Calculated properties

Al16As15Si (I-43m, cubic)
functional: r2SCAN, at 300 K with vibrations
V(300 K) from r2SCAN with phonon contributions: 23.08 A^3/atom

MAX-phase CGaTa2
functional: r2SCAN, at 300 K with vibrations
V(300 K) from r2SCAN with phonon contributions: 14.28 A^3/atom

GeHf4Si3 (P21/m, monoclinic)
functional: r2SCAN, at 300 K with vibrations
V(300 K) from r2SCAN with phonon contributions: 17.37 A^3/atom

CsN8Sc4YZr2 (R-3m, rhombohedral)
functional: r2SCAN, at 300 K with vibrations
V(300 K) from r2SCAN with phonon contributions: 13.53 A^3/atom

AgLaO2 (R-3m, rhombohedral)
functional: r2SCAN, at 300 K with vibrations
V(300 K) from r2SCAN with phonon contributions: 19.54 A^3/atom

LaRh2P2 (P4/nmm)
functional: r2SCAN, at 300 K with vibrations
V(300 K) from r2SCAN with phonon contributions: 17.15 A^3/atom